Simulation summary

cubic YVFe₄ in F-43m by DFT (r2SCAN) -> heat of formation 0.03 eV atom⁻¹
monoclinic Mo₂Zn₂Al₇ in C2/m by DFT (r2SCAN) -> L* 75, a* value -3, b* coordinate in CIELAB colour space -1, colour coordinate C* (CIELAB) 3